Calculated properties

DD-r²SCANH with spin-orbit coupling gives zircon-type scandium arsenate a theoretical bandgap of 7.3 eV.
hybrid DFT (HSE06) gives Fe17K13O32 in #82 a theoretical bandgap of 2.9 eV.
DFT (r2SCAN) predicts that MnRu5Ti6 in #71 has a theoretical bandgap of 0.0 eV.
hybrid DFT (HSE06) predicts that PrPd3S4 in Pm-3n (remark: 4f levels left out) has a theoretical bandgap of 0.0 eV.
hybrid DFT (HSE06) gives CeSSe2 in #11 a theoretical bandgap of 1.5 eV.
WC predicts that TiCu3 in Pmmn has a theoretical bandgap of 0.0 eV.
N12 predicts that AlN2Sc in #123 (ε_biax = +0.8% in the (001) plane) has a theoretical bandgap of 0.6 eV.
hybrid DFT (HSE06) predicts that Ca2Mg(CO3)3 in P31c has a theoretical bandgap of 6.7 eV.